DFT results

Calculations on ordered Ga₀.₅Al₀.₂₅In₀.₂₅As₀.₇₅Sb₀.₂₅ (Cm) with LDA yield an alloy formation enthalpy from the Fmm2 parent compounds Ga₂Al₂As₃Sb and Ga₂In₂As₃Sb of -0.830 meV/atom.